Task: estimate the r2SCAN+rVV10 result for Ba2Ca2P2O (space group #139).
Answer: specific heat cv at 298 K 0.373 J g⁻¹ K⁻¹

Task: estimate the hybrid DFT (HSE06) result for CoFeF6 (space group #2).
Answer: computed smallest direct gap 3.91 eV

Task: estimate the hybrid DFT (HSE06) result for corundum-type Mg4Nb2O9.
Answer: computed smallest direct gap 5.27 eV and computed E_gap with SO coupling 5.25 eV

Task: estimate the mTASK result for As2TlO4F (space group #12).
Answer: harmonic mean of the directional hole effective masses 1.023 m_e

Task: estimate the r2SCAN+rVV10 result for the (100) surface of Ba3Hf2S7 (space group I4/mmm) (ending in Ba3Hf2S7 over Ba3Hf2S7, from the bulk band edges).
Answer: VBM depth below vacuum 5.00 eV

Q: What does r2SCAN+rVV10 give for Sb34P14Te52 glass (at.%) (remark: a learned potential made the glass)?
A: The density is 5.559 g/cc, the tensile modulus is 21.202 GPa, the average atomic coordination is 2.703, the bond length averaged over all bonds is 2.794 Å and the formation energy is 0.034 eV atom⁻¹.

Task: estimate the r2SCAN+rVV10 shifted to the HSE06 gap result for Na4Ca2SnP4 (space group #9).
Answer: refractive index in the long-wavelength limit 2.58, electronic dielectric constant 6.64, real part of the complex refractive index at 589 nm 2.89, long-wavelength Δn 0.063, birefringence (λ = 589 nm) 0.079 and photon energy at which the direct absorption coefficient reaches 1 μm⁻¹ 1.86 eV

Q: What does r2SCAN+rVV10 give for La3GeN (space group #221) (remark: metallic, and in good metals electrons carry most of the heat)?
A: The B/G ratio is 1.78, the longitudinal speed of sound is 4.56 km s⁻¹, the shear wave velocity is 2.58 km s⁻¹, the average acoustic velocity is 2.87 km s⁻¹, the Debye temperature TD is 292 K and the glass limit of κ_lat is 0.63 W/(m K).

Task: estimate the DFT (r2SCAN) result for Nb2FeSi3 (space group #194).
Answer: electronic density of states at the Fermi level N(EF) 0.34 per eV per atom

Task: estimate the DFT (r2SCAN) result for Ca2Ag5Zn2 (space group P4/mmm).
Answer: E_f -0.18 eV atom⁻¹

Task: estimate the r2SCAN+rVV10 result for ordered Mg0.5Cd0.5Te (space group #26).
Answer: B/G ratio 3.14, longitudinal speed of sound 3.46 km s⁻¹, shear wave velocity 1.64 km s⁻¹, average acoustic velocity 1.84 km s⁻¹, Debye temperature TD 169 K and glass limit of κ_lat 0.36 W/(m K)

Q: What does hybrid DFT (HSE06) give for Ba2YNpO6 (space group C2/m)?
A: The computed smallest direct gap is 3.09 eV.

Task: estimate the DFT (PBEsol) result for antiperovskite Co3InN.
Answer: volume per atom 10.9 Å³ per atom

Task: estimate the r2SCAN+rVV10 result for TiSeS (space group #156).
Answer: layer thickness between outermost atomic planes 2.92 Å, strain ε of the layer when freed from the bulk 0.0 %, interlayer distance in the bulk crystal 5.93 Å and closest interlayer contact distance 3.62 Å

Task: estimate the r2SCAN+rVV10 result for CsIBr4 (space group #15).
Answer: Vzz(Cs) 3.48 ×10²¹ V/m², (Vxx − Vyy)/Vzz at the Cs site 0.68, modulus of the cesium nuclear quadrupole coupling e²Qq/h 0.289 MHz, highest Cs NQR frequency 0.059 MHz, Vzz(I) -155 ×10²¹ V/m² and (Vxx − Vyy)/Vzz at the I site 0.01

Task: estimate the DFT (r2SCAN) result for CuPtTeO6 (space group #15) (at 300 K).
Answer: third-order anharmonic force in classically sampled thermal configurations as a percent of the harmonic force 13, percent 4-phonon contribution to τ⁻¹ of heat-carrying phonons 11 and percentage contribution of tunneling to thermal conductivity 2